Task: estimate the DD-RSH-CAM result for C4N6 [Cmce].
Answer: computed excess of the least direct gap over the band gap by DD-RSH-CAM 0.00 eV

Task: estimate the DD-RSH-CAM with spin-orbit coupling result for ordered Cd0.75Zn0.25Te [I-42m].
Answer: computed excess of the least direct gap over the band gap by DD-RSH-CAM 0.00 eV

Q: What does DD-RSH-CAM give for LiPrS2 [R-3m] (remark: 4f levels left out)?
A: The computed excess of the least direct gap over the band gap by DD-RSH-CAM is 0.87 eV.

Q: What does DD-RSH-CAM with spin-orbit coupling give for Ag2BeGeSe4 [I-4]?
A: The computed excess of the least direct gap over the band gap by DD-RSH-CAM is 0.01 eV.

Q: What does DD-RSH-CAM with spin-orbit coupling give for Mg2CdTeSe2 [Cmc21]?
A: The computed excess of the least direct gap over the band gap by DD-RSH-CAM is 0.00 eV.

Q: What does DD-RSH-CAM with spin-orbit coupling give for Ga2TeSe2 [I41md]?
A: The computed excess of the least direct gap over the band gap by DD-RSH-CAM is 0.11 eV.

Task: estimate the DD-RSH-CAM with spin-orbit coupling result for AgBiO2 [P21/m].
Answer: computed excess of the least direct gap over the band gap by DD-RSH-CAM 0.49 eV